Simulation summary

Task: estimate the PBE result for LuIr₂Ge₂ [P4/nmm].
Answer: total spin moment 0.00 μB/formula unit

Task: estimate the r²SCAN result for RhBi2 [Pa-3].
Answer: total spin moment per formula unit 0.00 μB

Task: estimate the r²SCAN+rVV10 result for Pd3BrCl5 [P1].
Answer: total magnetic moment per formula unit 0.00 μB

Task: estimate the BEEF-vdW result for TaFeNi₂ [I4/mmm] (remark: another spin order may be lower).
Answer: magnetic moment per formula unit 1.84 μB

Task: estimate the r²SCAN result for Sb₂Ni₄O₉ [P2₁] (remark: another spin order may be lower).
Answer: net moment 0.6 μB per formula unit

Q: What does r²SCAN+D4 give for HgICl [Pmc2₁]?
A: The magnetic moment is 0.00 μB/formula unit.

Q: What does r²SCAN give for LaPO₄ (lanthanum phosphate) [Cmcm]?
A: The magnetic moment per formula unit is 0.00 μB.

Q: What does r²SCAN give for KCN (potassium cyanide) [Imm2]?
A: The total spin moment is 0.00 μB/formula unit.